Simulation summary

r²SCAN gives AgAlSnS4 (silver aluminum tin sulfide) [Imma] a B/G of 2.61, a longitudinal sound velocity of 5.21 km s⁻¹, a transverse sound velocity of 2.62 km s⁻¹, a mean acoustic wave velocity of 2.94 km s⁻¹, a Debye characteristic temperature of 319 K and a theoretical minimum κL of 0.77 W/(m K).
When KMnF3 (Pm-3m) is measured, the longitudinal speed of sound is 5.581 km/s (cubic perovskite, 298 K, Hill average of single-crystal elastic constants, ultrasonic pulse), the transverse speed of sound is 3.014 km/s (perovskite, single crystal, 298 K, Hill average of single-crystal constants, ultrasonic pulse) and the Debye temperature is 408.7 K (perovskite, single crystal, 298 K, from elastic constants, from Hill average velocities, ultrasonic pulse). r2SCAN+U predicts that cubic perovskite KMnF3 [Pm-3m] has a B/G of 2.20, a longitudinal sound velocity of 5.73 km s⁻¹, a transverse sound velocity of 3.05 km s⁻¹, a mean acoustic wave velocity of 3.40 km s⁻¹, a Debye characteristic temperature of 413 K and a theoretical minimum κL of 1.1 W/(m K).
r²SCAN gives BaMoO3(SeO3) [P21/c] a B/G of 2.10, a longitudinal sound velocity of 4.32 km s⁻¹, a transverse sound velocity of 2.33 km s⁻¹, a mean acoustic wave velocity of 2.60 km s⁻¹, a Debye characteristic temperature of 315 K and a theoretical minimum κL of 0.83 W/(m K).
r²SCAN predicts that Y2MgIr3Si4 (yttrium magnesium iridium silicide) [P-4m2] (remark: metallic, and in good metals electrons carry most of the heat) has a B/G of 2.83, a longitudinal sound velocity of 5.14 km s⁻¹, a transverse sound velocity of 2.52 km s⁻¹, a mean acoustic wave velocity of 2.83 km s⁻¹, a Debye characteristic temperature of 326 K and a theoretical minimum κL of 0.85 W/(m K).